Simulation summary

orthorhombic Fe5Al6 (Immm, orthorhombic) was studied in r2SCAN meta-GGA, where its unit cell volume (Z = 2) equals 291.9 Å³.
Within PBE+U, monoclinic K2Fe3SnF12 (C2/m, monoclinic) is found to have a volume of the conventional unit cell of 627.5 Å³ and a number of formula units Z of 2.